Task: estimate the G0W0@r2SCAN result for Ni₂SrO₄ (P1̄) (start: r²SCAN).
Answer: energy separation between spin-up and spin-down conduction band edges from one-shot GW on r2SCAN 0.00 eV and valence band edge spin splitting (G0W0 on r2SCAN) 0.00 eV

Task: estimate the G0W0@r2SCAN result for RuCrP (Pnma) (start: r²SCAN).
Answer: energy separation between spin-up and spin-down conduction band edges from one-shot GW on r2SCAN 0.00 eV and valence band edge spin splitting (G0W0 on r2SCAN) 0.00 eV